Task: estimate the r2SCAN+U result for RbNaNpCl6 [P-31c].
Answer: mean Bader charge (Rb) 0.90 e, mean Bader charge (Na) 0.89 e, mean Bader charge (Np) 2.37 e and mean Bader charge (Cl) -0.69 e

Task: estimate the DFT (r2SCAN) result for Mg6RhIr2 [P-3m1].
Answer: mean Bader charge (Mg) 1.53 e, mean Bader charge (Rh) -1.79 e and mean Bader charge (Ir) -3.70 e

Q: What does r2SCAN+rVV10 give for C5H3N3OS [C2/c]?
A: The mean Bader charge (C) is 0.19 e, the mean Bader charge (H) is 0.12 e, the mean Bader charge (O) is -1.21 e, the mean Bader charge (N) is -0.14 e and the mean Bader charge (S) is 0.33 e.

Task: estimate the DFT (r2SCAN) result for Zr2CrIr2CuAl2 [P-4m2].
Answer: mean Bader charge (Zr) 1.57 e, mean Bader charge (Cr) 0.25 e, mean Bader charge (Ir) -2.90 e, mean Bader charge (Cu) -0.53 e and mean Bader charge (Al) 1.46 e

Q: What does DFT (r2SCAN) give for La2PtCu [P21/m]?
A: The mean Bader charge (La) is 1.36 e, the mean Bader charge (Pt) is -1.80 e and the mean Bader charge (Cu) is -0.92 e.

Task: estimate the DFT (r2SCAN) result for TiMoGe4 [C2/m].
Answer: mean Bader charge (Ti) 1.29 e, mean Bader charge (Mo) 0.35 e and mean Bader charge (Ge) -0.41 e

Q: What does DFT (r2SCAN) give for Pd4Zn3In [R-3m]?
A: The mean Bader charge (Pd) is -0.52 e, the mean Bader charge (Zn) is 0.47 e and the mean Bader charge (In) is 0.68 e.

Q: What does DFT (r2SCAN) give for V3W13 [Amm2]?
A: The mean Bader charge (V) is 0.79 e and the mean Bader charge (W) is -0.18 e.

Task: estimate the DFT (r2SCAN) result for Lu(CO3)(OH) [P212121].
Answer: mean Bader charge (Lu) 2.30 e, mean Bader charge (H) 0.59 e, mean Bader charge (C) 2.38 e and mean Bader charge (O) -1.32 e

Q: What does r2SCAN+rVV10 give for C9H6Br3F6N3O4S2 [P-1]?
A: The mean Bader charge (C) is 0.67 e, the mean Bader charge (O) is -1.37 e, the mean Bader charge (N) is -1.43 e, the mean Bader charge (S) is 3.30 e and the mean Bader charge (Br) is 0.12 e.

Q: What does DFT (r2SCAN) give for La2PdAgAs2O2 [P-4m2]?
A: The mean Bader charge (La) is 2.01 e, the mean Bader charge (Pd) is -0.23 e, the mean Bader charge (Ag) is 0.02 e, the mean Bader charge (As) is -0.55 e and the mean Bader charge (O) is -1.35 e.

Q: What does DFT (r2SCAN) give for NpCoGe [P-1]?
A: The mean Bader charge (Np) is 1.20 e, the mean Bader charge (Co) is -0.29 e and the mean Bader charge (Ge) is -0.90 e.

Q: What does DFT (r2SCAN) give for Hf5In2 [C2/m]?
A: The mean Bader charge (Hf) is 0.43 e and the mean Bader charge (In) is -0.99 e.

Task: estimate the r2SCAN+rVV10 result for BaSrMgSe3 [Pnma].
Answer: mean Bader charge (Ba) 1.45 e, mean Bader charge (Sr) 1.53 e, mean Bader charge (Mg) 1.64 e and mean Bader charge (Se) -1.54 e

Q: What does DFT (r2SCAN) give for HfNbSi [I4/mmm]?
A: The mean Bader charge (Hf) is 1.40 e, the mean Bader charge (Nb) is 0.40 e and the mean Bader charge (Si) is -1.80 e.

Q: What does DFT (r2SCAN) give for MgZr4O9 [C2/m]?
A: The mean Bader charge (Mg) is 1.75 e, the mean Bader charge (Zr) is 2.67 e and the mean Bader charge (O) is -1.38 e.